Calculated properties

[DFT-r2SCAN] In4O9Sc2 [P-3c1]: r2SCAN band gap before spin-orbit correction = 3.06 eV
[DFT-r2SCAN] Cu6PtZn2 [C2/m]: formation energy per atom = -0.15 eV/atom
[r²SCAN+rVV10] C32H16Cl2GeN8 [P-1]: per-atom electron population of the occupied N(2p) states = 3.5, normalized first moment of the occupied N 2p projected density of states about the VBM = -5.04 eV, per-atom electron population of the occupied H(1s) states = 0.7, normalized first moment of the occupied H 1s projected density of states about the VBM = -6.34 eV, per-atom electron population of the occupied Cl(3p) states = 5.5, normalized first moment of the occupied Cl 3p projected density of states about the VBM = -2.49 eV
[r²SCAN+rVV10] TiP2S6(100) on top of Si(100): work of separation (WoS) = 0.73 J m⁻², shortest interfacial contact distance = 2.17 Å, potential step due to the interface dipole = 0.41 eV
[r²SCAN+rVV10] BaCuLaSSe2 [Cmcm]: B/G = 1.82, P-wave velocity VP = 4.03 km/s, transverse speed of sound = 2.27 km/s, mean sound velocity vm = 2.53 km/s, Debye temperature TD = 253 K, κph,min = 0.54 W/mK
[r²SCAN with HSE06 band edges] ZrPd3 on N-terminated diamond(001) (remark: this method failed its lab check): n-type Schottky barrier height = 3.27 eV, p-type Schottky barrier height = 2.02 eV
[r²SCAN shifted to the HSE06 gap with spin–orbit coupling] Bi7O18Ta3 [C2/m]: refractive index at 589 nm in a direction 24° from the a axis = 2.44, refractive index for 589 nm light polarised parallel to the b-axis = 2.49, refractive index n for 589 nm light polarised at 28° to the c axis = 2.51
[PET-OMAD-S (machine-learned potential)] BaCuSb [P-6m2]: formation energy per atom = -0.67 eV/atom
[RPA@r²SCAN] PdRhTaZn [I-4m2]: formation energy per atom = -0.51 eV/atom
[r²SCAN+rVV10] AgCeRbSe3 [Cmcm]: hull distance = 0.0 meV atom⁻¹, cohesive energy per atom = 4.18 eV/atom, ρ = 5.52 g cm⁻³
[MACE-MPA-0 (machine-learned potential)] Al2N4ScY [P4mm]: formation energy per atom = -1.34 eV/atom
[r²SCAN+rVV10] In3Sc3Se8Ti [R-3m]: Sc 3d PDOS at EF (states/eV/Sc atom) = 0.10, In 5s PDOS at EF (states/eV/In atom) = 0.023, In 5p PDOS at EF (states/eV/In atom) = 0.017, Ti 3d PDOS at EF (states/eV/Ti atom) = 0.88, Se 4p PDOS at EF (states/eV/Se atom) = 0.026
[DFT-r2SCAN] CaNiPt [Imma]: Ca-site Vzz = -0.50 ×10²¹ V/m², quadrupole asymmetry parameter for calcium = 0.96, Ca NQCC (absolute value) = 0.497 MHz, Ca NQR frequency ν_NQR (highest line) = 0.096 MHz, Ni-site Vzz = -1.60 ×10²¹ V/m², quadrupole asymmetry parameter for nickel = 0.61
[DFT-r2SCAN] F3Sc [R-3c]: Sc-site Vzz = 0.006 ×10²¹ V/m², quadrupole asymmetry parameter for scandium = 0.00, Sc NQCC (absolute value) = 0.033 MHz, Sc NQR frequency ν_NQR (highest line) = 0.007 MHz, F-site Vzz = 5.72 ×10²¹ V/m², quadrupole asymmetry parameter for fluorine = 0.03
[DFT-HSE06] Br8Ga2RbTl [R-3]: computed band gap = 4.36 eV
[DFT-r2SCAN] In3PdRh2Y3 [P-62m], (10-10) face, 19.4 Å slab: density of states within about 0.2 eV of the Fermi energy = 0.669 states/eV per atom